Computed values

formula, space group, system, method, surface formation energy [J/m²]
rock-salt MnO, Fm-3m, "(100) surface, ending in MnO over MnO", r2SCAN+U, 0.80